According to r2SCAN+U, monoclinic Na$_{2}$Mn$_{2}$Si$_{2}$O$_{7}$ (No. 14) has an occupation n_3d per Mn atom of 5.2, a Mn 3d-band center vs. VBM (occupied states) of -2.29 eV, an occupation n_3p per Si atom of 0.9, a Si 3p-band center vs. VBM (occupied states) of -5.30 eV, an occupation n_2p per O atom of 5.2 and an O 2p-band center vs. VBM (occupied states) of -3.81 eV.